DFT results

## hexagonal HfInRh (space group P6̄2m, No. 189)
r2SCAN results
bulk modulus: 153 GPa

## tetragonal Ag₃O₄P (space group I4̄2m, No. 121)
r2SCAN+SOC results
remark: The undoped crystal's own electrons and holes change the coefficient by 10 μV/K or more up to 10¹⁹ per cm³ at 600 K and up to 10²⁰ at 900 K, and the second set's often at heavier doping and lower temperature too. Those values, of which some even have their sign reversed, hang on the gap, and on giving electrons and holes the same relaxation time. r2SCAN usually makes a gap too narrow. HSE06 gives these bands a gap of 1.64 eV
undoped conductivity over relaxation time (300 K): 0.00082 ×10¹⁸ per Ω m s
undoped conductivity over relaxation time (600 K): 0.14 ×10¹⁸ per Ω m s
undoped conductivity over relaxation time (900 K): 0.95 ×10¹⁸ per Ω m s

## monoclinic Hf₉Os₈Pd₈Ti₃ (space group C2/m, No. 12), (0 0 1) surface
r2SCAN results
remark: on (001), next to Hf and Pd
energy of H2O's fragments side by side in r2SCAN: -0.79 eV

## monoclinic Ge₄Se₃Te (space group Pm, No. 6), ε_[010] = -0.8%, uniaxial
optPBE-vdW results
theoretical band gap: 0.73 eV

## monoclinic Mg₃O₈Si₂Sn (space group C2/m, No. 12), -2% biaxial strain parallel to (100)
SevenNet-0 (machine-learned potential) results
volume: 12.4 Å³ per atom

## NaSnS2 (space group R-3m)
r2SCAN+rVV10 results
energy of formation: -0.83 eV per atom

## BaAu2InS4 (space group I222)
r2SCAN+rVV10 results
remark: metallic, and in good metals electrons carry most of the heat
bulk over shear modulus: 2.99
longitudinal sound speed: 3.11 km/s
transverse sound speed: 1.50 km/s
mean sound speed: 1.68 km/s
Debye temperature: 173 K
minimum lattice thermal conductivity: 0.41 W/(m K)

## perovskite KNiF3 (space group Pm-3m)
vdW-DF-cx results
spin moment of Ni: 1.51 μB
observed: ordered moment 2.2 μB (perovskite, for Ni)

## tetragonal NbAs (101)/rhombohedral YOF (0001) interface
r2SCAN+rVV10 results
remark: this method failed a lab check: work of separation
work of separation: 0.62 J/m²

## monoclinic MoNb₃Ta (space group Cm, No. 8)
r2SCAN results
reflectance (450 nm): 57 %
reflectance (550 nm): 58 %
reflectance (633 nm): 59 %
reflectance (650 nm): 59 %

## trigonal As₂LaZn₂ (space group P3̄m1, No. 164)
r2SCAN results
interband ε2 (3 eV): 14
interband ε2 (5 eV): 11

## triclinic C₁₄H₁₈N₂O₅ (space group P1̄, No. 2)
r2SCAN+rVV10 results
theoretical band gap: 3.06 eV

## Ni4Ge3Te (space group Pmm2)
r2SCAN results
electrons per atom (filled shells, Ni 3d): 8.9
band centre from the Fermi level (filled shells, Ni 3d): -2.36 eV
electrons per atom (filled shells, Ge 4s): 1.6
band centre from the Fermi level (filled shells, Ge 4s): -8.89 eV
electrons per atom (filled shells, Ge 4p): 2.8
band centre from the Fermi level (filled shells, Ge 4p): -3.71 eV

## rhombohedral CrInO₃ (space group R3̄, No. 148)
r2SCAN+U results
net moment: 0.60 μB per atom

## brownmillerite Ca₂GaMnO₅ (space group Ima2, No. 46)
r2SCAN results
net moment: 0.44 μB per atom

## orthorhombic BaBr₂, r2SCAN+rVV10 optimized structure
G0W0 from r2SCAN results
theoretical least direct gap: 6.78 eV

## Fe6PdPt3Ni4 (space group P1)
HSE06 results
density of states within about 0.4 eV of the Fermi level: 0.358 states/eV per atom
spin polarisation near the Fermi level: -41.44 %
largest spin moment on one atom: 3.390 μB

## tetragonal Au₄SnSr₅ (space group P4/mmm, No. 123)
r2SCAN results
permittivity at 633 nm (ε1): -5.4
permittivity at 633 nm (ε2): 5.2

## Fe4Co (space group Fmmm), (010) surface, 5.9 Å film
PBEsol results
surface energy: 2.82 J/m²

## GaN (space group Pbca)
r2SCAN results
shear modulus: 109 GPa
Young's modulus: 276 GPa
observed: GaN (P63mc): shear modulus 120 GPa (isotropic average), Young's modulus 294 GPa

## tetragonal Al₂Co₂Ti (space group I4mm, No. 107)
r2SCAN results
lattice constant a: 2.805 Å
lattice constant c: 15.95 Å
density: 5.814 g/cm³
mean distance to the nearest neighbour: 2.469 Å
shortest distance between two atoms: 2.448 Å

## MgCd3Te4 (space group I-42m)
HSE06+SOC results
undoped Seebeck coefficient (a, 900 K): -620 μV/K
undoped Seebeck coefficient (c, 900 K): -611 μV/K

## orthorhombic Br₂ClPbTl (space group Cmcm, No. 63)
r2SCAN shifted to the HSE06 gap+SOC results
refractive index at long wavelengths: 2.25
electronic permittivity: 5.06
refractive index at 589 nm: 2.40
birefringence at long wavelengths: 0.137
birefringence at 589 nm: 0.183
Abbe number: 10

## CdGeAsP (space group I212121), electrons
HSE06+SOC results
highest power factor over relaxation time (300 K): 1.4 ×10¹⁰ W/(m K² s)
highest power factor over relaxation time (600 K): 11 ×10¹⁰ W/(m K² s)
highest power factor over relaxation time (900 K): 33 ×10¹⁰ W/(m K² s)